Computed values

| formula | space group | case | functional | share of κ_lat due to interband phonon tunnelling at 300 K (r2SCAN, Boltzmann equation, mass substitution on one element) [%] | Γ_4ph/Γ_total of heat-carrying phonons at 300 K (r2SCAN, BTE, mass of one element changed) [%] | κ-weighted median phonon MFP at 300 K with mass substitution on one element (Boltzmann transport, r2SCAN meta-GGA) [nm] | κph,a (300 K, r2SCAN BTE, modified mass for one atomic species) [W/mK] | b-direction κph at 300 K from the Peierls–Boltzmann equation at the r²SCAN level, with one element assigned a different atomic mass [W/mK] | κL along c at 300 K (r2SCAN BTE, mass of one atomic species changed) [W/mK] |
|---|---|---|---|---|---|---|---|---|---|
| cubic La3YO6 | Ia-3 | temperature: 300, grain: 20, mass of: Y, mass: 45.0 | Boltzmann equation in r2SCAN, with Y's mass set to 45 | 8.15 | 2.4 | 81.8 | 6.19 | 6.19 | 6.19 |
| tetragonal Zn3BeO4 | I-42m | temperature: 300, mass of: O, mass: 79.0 | Boltzmann equation in r2SCAN, with O's mass set to 79 | 0.88 | 9.5 | 78.5 | 23.00 | 23.00 | 20.21 |
| monoclinic Ag2ZnGeSeS3 | Cm | temperature: 300, mass of: Ag, mass: 63.5 | Boltzmann equation in r2SCAN, with Ag's mass set to 63.5 | 18.95 | 29.9 | 11.4 | 1.08 | 1.10 | 0.93 |